Calculated properties

Compound & Symmetry & Case & Functional & Lattice contribution to the thermal conductivity [W/mK] & Phonon thermal conductivity of the isotopically pure crystal [W/mK] & Phonon thermal conductivity κ$_{ph}$ in grains of size 100 nm [W/mK] & Phonon thermal diffusivity [mm²/s] & C$_{V}$ [MJ/(m³ K)] & Heat-capacity-weighted phonon–phonon linewidth in per cent of frequency \\
\hline
Sn$_{2}$BeMgP$_{4}$ & I-4, No. 82 & at T = 600 K & r2SCAN & 9.2 & 9.5 & 4.5 & 5.1 & 1.78 & 1.3 \\